DFT results

Compound, Symmetry, Case, Functional, Remark, Result
tetragonal BaZn6Si2, #123, "Cd_Zn defect (12-fold site), on 1 of 24 sublattice sites", r2SCAN, -, lattice constant a 4.182 Å; lattice constant c 9.334 Å; mean distance from the doped site to its 12 nearest neighbours 2.884 Å; change in volume per atom 0.984 %
BiCuPdSe3, P212121, "Pd vacancy, in the growth that favours it most", r²SCAN with HSE06 band edges, -, formation energy with Fermi level at valence band top (charge +2) 1.19 eV; formation energy with Fermi level at valence band top (charge +1) 1.81 eV; formation energy with Fermi level at valence band top (charge 0) 1.58 eV; formation energy with Fermi level at valence band top (charge -1) 2.20 eV; formation energy with Fermi level at valence band top (charge -2) 2.48 eV
V12NiAl3, Pmmm, -, r2SCAN, -, states at the Fermi level 1.19 per eV per atom
rhombohedral lithium nitrate, #167, -, r2SCAN, -, volume 9 Å³/atom
orthorhombic CaAl2SiN4, #31, -, r2SCAN, -, mean phonon frequency (Ca) 252 cm-1; mean phonon frequency (Al) 414 cm-1; mean phonon frequency (Si) 524 cm-1; mean phonon frequency (N) 597 cm-1
monoclinic BaPt2S4, #11, -, r2SCAN, -, bulk over shear modulus 2.39; longitudinal sound speed 3.55 km/s; transverse sound speed 1.84 km/s; mean sound speed 2.06 km/s; Debye temperature 217 K; minimum lattice thermal conductivity 0.50 W/(m K)
trigonal LaInTeO6, #163, -, r²SCAN with spin–orbit coupling, -, valence spin splitting 0.00 meV; valence spin splitting coefficient α 0.00 eV Å; conduction spin splitting 0.00 meV; conduction spin splitting coefficient α 0.00 eV Å
orthorhombic MgTaCu2, #47, -, MS-B86bl, -, energy of formation 0.0 eV/atom
SrLaAlGeO6, F-43m, temperature: 300, "Boltzmann equation in PET-MAD, on a structure that the potential relaxed and DFT didn't", -, "mean lattice thermal conductivity at 300 K by the Boltzmann equation in a learned potential 7.44 W/(m K); lattice thermal conductivity in its best direction at 300 K by the Boltzmann equation in a learned potential 7.44 W/(m K); lattice thermal conductivity in its worst direction at 300 K by the Boltzmann equation in a learned potential 7.44 W/(m K); ratio of the best direction's lattice thermal conductivity to the worst's at 300 K by the Boltzmann equation in a learned potential 1.00; mean lattice thermal conductivity with one isotope of each element at 300 K by the Boltzmann equation in a learned potential 7.47 W/(m K); mean width of the phonons, as a share of their frequency, at 300 K by the Boltzmann equation in a learned potential 2.43 %"
orthorhombic Ca3Ir2In3, #62, -, r2SCAN, -, states at Fermi level with spin-orbit coupling 0.49 per eV per atom
trigonal Rb3Zn2MnF9, #164, -, r²SCAN+U, -, distance to the next valence band of its spin 0.11 eV
Th3P4-type zirconium(IV) nitride, -, Si_i defect, a hydrogen-like model (on r²SCAN's band mass), a hydrogen-like estimate, "defect's donor level, below the conduction-band bottom 0.00 eV; defect's deepest level, from the nearer band edge 0.05 eV"
tetragonal calcium acetylide, #139, electron transport, HSE06 with spin–orbit coupling, -, Seebeck coefficient at 600 K (doping 1e+18 per cm³) -558 μV/K; Seebeck coefficient at 600 K (doping 1e+19 per cm³) -361 μV/K; Seebeck coefficient at 600 K (doping 1e+20 per cm³) -175 μV/K; Seebeck coefficient at 600 K (doping 1e+21 per cm³) -50 μV/K
CaF2(111)/BaMg2Bi2(0001) interface, -, -, r²SCAN+rVV10 with HSE06 band edges, -, valence offset (film less substrate) -7.67 eV; conduction offset (film less substrate) 1.26 eV
K3VSi2O7, Cmcm, -, r²SCAN+U shifted to the HSE06 gap, -, onset of direct absorption at 1 per μm 4.74 eV; calculated onset above band gap 1.64 eV; onset of direct absorption at 10 per μm 5.36 eV; direct absorption at 589 nm 0.00 per μm; efficiency of an ideal solar cell 0.5 μm thick by direct absorption 0.2 %
monoclinic CoCrTe4, #10, -, r²SCAN+rVV10, -, resistivity times mean free path along worst axis 51.7 ×10⁻¹⁶ Ω m²
monoclinic Sr8GaSn2, #12, -, r2SCAN, -, energy of formation -0.4 eV/atom
monoclinic CuAlTeS, #9, F_S defect, HSE06, -, transition level above valence band (+1/-1) 1.36 eV; transition level below conduction band (+1/-1) 1.12 eV
ZrSn3S5Te3, P3m1, "I substituting for S (site 1 of 5), 1 in 15", r²SCAN+D3(BJ), -, substitution energy 0.1 eV
Ta3Al2C, P4132, "(111) surface, ending in Ta2C (out of Ta3C) over Al", r2SCAN, -, work function 4.0 eV
monoclinic Ti3TaMn, #12, -, r2SCAN, -, bulk modulus 153 GPa
tetragonal silver orthovanadate, #121, -, r2SCAN, -, energy above hull 37 meV/atom; cohesive energy 4.31 eV/atom; density 6.00 g/cm³
cubic La3In2Ga3O12, #230, -, r2SCAN, -, volume 14 Å³/atom
triclinic Gd5As2O10F, #1, -, r2SCAN, -, energy of formation -3.2 eV/atom